{"formula": "ScZr3Sn2C2", "sg": "P3m1", "xc": "DFT (r2SCAN)", "bulk modulus K [GPa]": 127}